Within r²SCAN, the marcasite-type copper diselenide (010) surface (Se-terminated, with Cu beneath) is found to have a work function of 5.19 eV.
The (001) facet of Ba$_3$Ru$_2$O$_7$ (barium ruthenium oxide) (I4/mmm, tetragonal) (O-terminated, with Ba beneath) was studied in r²SCAN, where its work function equals 1.63 eV.
The (011) surface of Ta11Ru (Immm) (ending in half a plane of Ru over Ta) was studied in r²SCAN, where its work function equals 3.90 eV.
Within PBEsol, a (101) slab of Sc$_2$Sb (scandium antimonide) (about 7 Å thick, with Y for the outermost Sc) is found to have a work function of 3.01 eV.
The (101) surface of YAu2 (I4/mmm) (ending in Au over Y) was studied in r²SCAN, where its work function equals 4.47 eV.
the chalcopyrite TlCuS$_2$ (001) surface (TlCu-terminated, with 2 S beneath) was studied in r²SCAN, where its work function equals 3.58 eV.
Within r²SCAN, the (10$\bar{1}$2) facet of Li$_2$NiMo$_3$N$_6$ (lithium nickel molybdenum nitride) (P6$_3$22, hexagonal) is found to have a work function of 4.40 eV.
Within r2SCAN+rVV10, the (101) facet of Fe-Co compound Fe$_3$Co$_7$ (C2/m, monoclinic) is found to have a work function of 4.95 eV.
Within LDA, the (11$\bar{2}$0) facet of Co-Ga compound Co$_2$Ga$_3$ (P$\bar{3}$m1, trigonal) (no spin) is found to have a work function of 4.99 eV.
Within r²SCAN, the (100) surface of FeNiAl2 (P4/mmm) (ending in NiAl over FeAl) is found to have a work function of 4.77 eV.
The (110) surface of LiLaMg2 (F-43m) was studied in r²SCAN, where its work function equals 3.21 eV.
Within SCAN+rVV10, a (001) slab of Ba-Rh-In compound BaRhIn$_2$ (about 8 Å thick) is found to have a work function of 3.72 eV.
Within BEEF-vdW, the (10-10) surface of IrRhPd (P-3m1) (9.4 Å film) is found to have a work function of 5.29 eV.
Within r²SCAN, the (112) facet of Pt$_5$HgP (platinum mercury phosphide) (P4/mmm, tetragonal) is found to have a work function of 5.25 eV.
The (21$\bar{3}$1) facet of Ta-Ir compound Ta$_8$Ir (R$\bar{3}$, rhombohedral) was studied in r2SCAN+rVV10, where its work function equals 3.89 eV.
The (100) facet of Ce-Ni-Sn compound CeNi$_2$Sn$_2$ (P4/nmm, tetragonal) was studied in r²SCAN, where its work function equals 4.08 eV.